Simulation summary

In the lab, H2O (ice, P63/mmc) shows an optical gap of 7.4 eV (ultraviolet absorption edge) and a density of 917.5 kg/m³ (270 K). With HSE06+D3, we obtain for dihydrogen monoxide (#20) a calculated smallest direct band-gap energy E_g,dir of 7.30 eV, a theoretical density of 1.17 g/cm^3 and an energy above the convex hull of competing phases of 64 meV atom⁻¹.
With DFT (r2SCAN), we obtain for PdNi15Ge4 (#123) a nickel 3d occupation number per atom of 8.9, an E_F-referenced center of mass of the occupied Ni 3d partial DOS of -2.06 eV, a palladium 4d occupation number per atom of 9.3, an E_F-referenced center of mass of the occupied Pd 4d partial DOS of -3.61 eV, a germanium 4s occupation number per atom of 1.5 and an E_F-referenced center of mass of the occupied Ge 4s partial DOS of -9.89 eV.
Calculations on the (001) surface of In2Sr3O6 (#139) (O termination above Sr, from the bulk band edges) with hybrid DFT (HSE06) yield a surface ionization potential of 5.18 eV.
With r²SCAN+rVV10, we obtain for Cs3NaSb2 (C2/c) a convex hull distance ΔE_hull of 38 meV atom⁻¹, an E_coh of 2.08 eV per atom, a theoretical density of 4.34 g/cm^3 and an E_form (SOC) of -0.570 eV per atom.